Simulation summary

We ran r2SCAN on Ag1 Rb1 S2 Se1 Zr1 (space group P21/m, #11) and found that its r²SCAN bandgap excluding SOC is 0.62 eV.

Measurements on Pt1 S2 (P-3m1) find a band gap of 0.95 eV. We ran r2SCAN on Pt1 S2 (space group R-3m, #166) and found that its r²SCAN bandgap excluding SOC is 1.18 eV.

When Ba1 Cd1 P1 (space group C2/m, #12) is calculated with r2SCAN, the r²SCAN bandgap excluding SOC is 0.65 eV.

When Ca1 Cd3 Cs4 F12 (space group Im-3m, #229) is calculated with r2SCAN, the r²SCAN bandgap excluding SOC is 4.74 eV.

We ran r2SCAN on Ba8SrCa3W4O24 (space group P-1) and found that its r²SCAN bandgap excluding SOC is 3.34 eV.

When Ba3Sb4 (space group Fdd2) is calculated with r2SCAN, the r²SCAN bandgap excluding SOC is 0.60 eV.

We ran r2SCAN on Na10 Si12 Sr1 (space group I-43m, #217) and found that its r²SCAN bandgap excluding SOC is 1.16 eV.

When Br4 Sn1 (space group P21/c, #14) is calculated with r2SCAN, the r²SCAN bandgap excluding SOC is 2.92 eV.